Calculated properties

Task: estimate the r2SCAN+rVV10 result for m-GaTe (600 K).
Answer: median speed (heat carriers along the worst direction) 0.73 km/s and median lifetime (heat carriers along the worst direction) 27 ps

Task: estimate the r2SCAN+rVV10 result for Tl3YbS3 [P21/m].
Answer: energy of formation -1.05 eV/atom

Q: What does r2SCAN+U give for LiGd2FeO6 [R-3]?
A: The energy above hull is 28 meV/atom and the density is 7.43 g/cm³.

Q: What does r2SCAN give for Sc4RhZnGa2 [R-3m]?
A: The mean Bader basin volume (Sc) is 11.5 Å³, the mean Bader basin volume (Rh) is 26.9 Å³, the mean Bader basin volume (Zn) is 22.3 Å³ and the mean Bader basin volume (Ga) is 24.5 Å³.